Calculated properties

When Al3Ni2Co3Ti2 (P4mm, No. 99) is calculated with AM05, the total magnetic moment per formula unit is 0.01 μB.
When Pt2MnTa (I4/mmm, No. 139) is calculated with HSE03 (remark: other calculations of this phase find no net moment), the magnetic moment per formula unit is 3.33 μB.